First-principles data

hybrid DFT (HSE06) run on MgSnBr4 (C2/m) finished: theoretical band gap = 2.99 eV
DFT (r2SCAN) run on NaAlSi (F-43m) finished: formation energy = 0.03 eV per atom
DFT (r2SCAN) run on Li2FeN2 (Ibam, #72) finished: volume = 10.1 Å³ per atom
r2SCAN+rVV10 run on RbNi4O6 (R-3m, #166) finished: formation energy = -1.18 eV per atom